Computed values

SmPdIn (P-62m) | r²SCAN | superconducting Tc at mu* = 0.10 in the absence of 4f moments 9.4 K | superconducting Tc at mu* = 0.16 in the absence of 4f moments 6.6 K